Li2PtAs (F-43m)
functional: DFT-r2SCAN
unit-cell volume: 218.7 Å³
number of formula units Z: 4

IrHCl4 (C2/c)
functional: r2SCAN+rVV10
cell volume: 548.6 Å³
number of formula units Z: 4
volume per atom: 22.86 Å³

Pt4Hg (R-3m)
functional: r2SCAN+D3(BJ)-ATM
cell volume (hexagonal axes): 241.1 Å³
number of atoms in the cell: 15
volume per atom: 16.08 Å³

CrSe (P63/mmc)
functional: DFT-HSE06
volume of the unit cell: 77.05 Å³
number of atoms in the cell: 4

FeB3C (P21/c)
functional: DFT-PBE
cell volume V: 145.4 Å³
number of atoms in the cell: 20

AuCl (Cmme)
functional: r2SCAN+rVV10
cell volume V: 583.2 Å³
number of formula units Z: 12
volume per atom: 24.30 Å³

Fe2Co2PtNi (P-3m1)
functional: DFT-PBEsol
conventional cell volume: 69.83 Å³
number of atoms in the cell: 6

Cd2SSe (P3m1)
functional: Stillinger-Weber (force field)
cell volume: 104.9 Å³
number of atoms in the cell: 4
volume per atom: 26.23 Å³

IrNi7Ge2Si6 (Pm)
functional: DFT-PBE
cell volume V: 206.7 Å³
number of formula units Z: 1

CoMoCu (P4/nmm)
functional: AM05
cell volume V (6 atoms): 74.19 Å³

B2 TiOs
functional: DFT-PBE
cell volume: 29.59 Å³
number of formula units Z: 1

Al4AsSb3 (P-4m2)
functional: PET-MAD-S 1.6 (machine-learned potential)
unit-cell volume: 222.5 Å³
number of formula units Z: 1